{"compound": "ZrTaMn2", "space_group": "Cmmm, no. 65", "method": "PBEsol+DMFT", "coefficient of the T-linear term in the electronic heat capacity [mJ/(mol K²)]": 12.484}
{"compound": "BNSO3F4", "space_group": "P-1", "method": "a learned potential, harmonic, at constant volume, on a structure that the potential relaxed and DFT didn't", "harmonic heat capacity at 298 K by a learned potential [J/(mol K)]": 178}
{"compound": "Ag5SeF2", "space_group": "Cm", "method": "r2SCAN", "convex hull distance ΔE_hull [meV atom⁻¹]": 76, "cohesive energy of the solid [eV atom⁻¹]": 2.93, "DOS at E_F [per eV per atom]": 0.20, "γ_band [mJ/(mol K²)]": 3.68, "crystal density [g cm⁻³]": 8.04}
{"compound": "BiNiO3", "space_group": "R3", "method": "r2SCAN+U", "convex hull distance ΔE_hull [meV atom⁻¹]": 75, "DOS at E_F [per eV per atom]": 0.15, "γ_band [mJ/(mol K²)]": 1.80, "crystal density [g cm⁻³]": 9.05, "formation energy with SOC [eV atom⁻¹]": -1.043}
{"compound": "ScTiSnN", "space_group": "P-6m2, no. 187", "method": "PBEsol+DMFT", "coefficient of the T-linear term in the electronic heat capacity [mJ/(mol K²)]": 5.352}
{"compound": "Mg2RhZn6", "space_group": "P4_2/mnm, no. 136", "method": "r2SCAN", "convex hull distance ΔE_hull [meV atom⁻¹]": 96, "cohesive energy of the solid [eV atom⁻¹]": 2.16, "DOS at E_F [per eV per atom]": 0.24, "γ_band [mJ/(mol K²)]": 5.13, "crystal density [g cm⁻³]": 6.83}
{"compound": "TiNi4Pt7", "space_group": "P-1, no. 2", "method": "r2SCAN", "convex hull distance ΔE_hull [meV atom⁻¹]": 89, "cohesive energy of the solid [eV atom⁻¹]": 5.56, "DOS at E_F [per eV per atom]": 0.88, "γ_band [mJ/(mol K²)]": 25.0, "crystal density [g cm⁻³]": 16.42, "formation energy with SOC [eV atom⁻¹]": -0.295}
{"compound": "Ta4Mo3", "space_group": "P6/mmm", "method": "PBEsol+DMFT", "coefficient of the T-linear term in the electronic heat capacity [mJ/(mol K²)]": 17.367}